{"formula": "PuI3", "sg": "#63", "xc": "rVV10+U", "magnetic moment per formula unit [μB]": 5.0}
{"formula": "Ba2CoReO6", "sg": "Fm-3m", "xc": "PBE+U", "magnetic moment per formula unit [μB]": 1.99}
{"formula": "K3Mg2Cl7", "sg": "#139", "xc": "r2SCAN meta-GGA", "magnetic moment per formula unit [μB]": 0.00}
{"formula": "Si2(CN2)N2", "sg": "Aea2", "xc": "r2SCAN meta-GGA", "magnetic moment per formula unit [μB]": 0.00}
{"formula": "CsLiSO4", "sg": "#14", "xc": "r2SCAN0", "magnetic moment per formula unit [μB]": 0.00}
{"formula": "MnVO3-I", "xc": "r2SCAN+U", "magnetic moment per formula unit [μB]": 0.00}
{"formula": "LiClO2", "sg": "#138", "xc": "r2SCAN+rVV10", "magnetic moment per formula unit [μB]": 0.00}
{"formula": "Zr2PSe2", "sg": "#166", "xc": "r2SCAN+rVV10", "magnetic moment per formula unit [μB]": 0.00}